DFT results

## CaV2O5 [Pmmn]
r2SCAN+U results
total magnetic moment: 0.00 μB per formula unit

## rutile tungsten dioxide [P4_2/mnm]
r2SCAN meta-GGA results
total magnetic moment: 0.00 μB per formula unit

## VMnC [Pmn2_1]
r2SCAN meta-GGA results
total magnetic moment: 0.00 μB per formula unit

## Cr4Al3 [I4/mmm]
r2SCAN meta-GGA results
remark: doubtful; other calculations of this phase find no net moment
total magnetic moment: 1.08 μB per formula unit